Calculations on ordered Ga0.5Al0.5N in No. 26 with r²SCAN yield a band edge's slope at 300 K (valence edge at a fixed lattice) of 0.17 meV/K, a band edge's zero point shift (valence edge at a fixed lattice) of 156 meV and a band edge's shift at 300 K (valence edge at a fixed lattice) of 182 meV.

With r²SCAN, we obtain for wurtzite zinc(II) sulfide in No. 186 a band edge's slope at 300 K (conduction edge at a fixed lattice) of -0.28 meV/K, a band edge's zero point shift (conduction edge at a fixed lattice) of -50 meV and a band edge's shift at 300 K (conduction edge at a fixed lattice) of -108 meV.

Calculations on MgSiAsP in Cc with r²SCAN yield a band edge's slope at 300 K (conduction edge at a fixed lattice) of -0.11 meV/K, a band edge's zero point shift (conduction edge at a fixed lattice) of -32 meV and a band edge's shift at 300 K (conduction edge at a fixed lattice) of -52 meV.